Simulation summary

PrAsS in Pnma, orthorhombic, p-type transport by r2SCAN with spin–orbit coupling (remark: The undoped crystal's own electrons and holes change the coefficient by 10 μV/K or more up to 10¹⁸ per cm³ at 300 K, up to 10¹⁹ at 600 K and up to 10²⁰ at 900 K, and the second set's often at heavier doping and lower temperature too. Those values, of which some even have their sign reversed, hang on the gap, and on giving electrons and holes the same relaxation time. r2SCAN usually makes a gap too narrow. In the DFT code and without spin-orbit coupling, HSE06 gives these bands a gap of 0.05 eV) -> maximum power factor per unit relaxation time (PF/τ) at 300 K 10 ×10¹⁰ W/(m K² s), maximum power factor per unit relaxation time (PF/τ) at 600 K 18 ×10¹⁰ W/(m K² s), maximum power factor per unit relaxation time (PF/τ) at 900 K 28 ×10¹⁰ W/(m K² s)
ordered SiTe0.5Se1.5 in Cm, monoclinic, p-type transport by HSE06 with spin–orbit coupling -> maximum power factor per unit relaxation time (PF/τ) at 300 K 11 ×10¹⁰ W/(m K² s), maximum power factor per unit relaxation time (PF/τ) at 600 K 23 ×10¹⁰ W/(m K² s), maximum power factor per unit relaxation time (PF/τ) at 900 K 28 ×10¹⁰ W/(m K² s)